Simulation summary

1. Rh4Bi4Sb3Te in P1: a learned potential, on a structure that the potential relaxed and DFT didn't volume after relaxation with a machine-learning interatomic potential instead of DFT 22.99 Å³ per atom, MLIP formation energy (MLIP-relaxed structure, no DFT relaxation) -0.363 eV/atom, MLIP energy above competing phases (MLIP-relaxed structure, no DFT relaxation) 31 meV/atom
2. Sr₂Ru₂O₇ in Fd3̄m: r²SCAN Ru 4d electron count per atom (filled states) 5.6, EF-referenced center of mass of the occupied Ru 4d partial DOS -4.54 eV, O 2p electron count per atom (filled states) 4.9, EF-referenced center of mass of the occupied O 2p partial DOS -3.21 eV